| Formula | Space group | Theory | Volume [Å³ per atom] |
|---|---|---|---|
| PtZnY2O6 | P21/c | DFT-r2SCAN | 12 |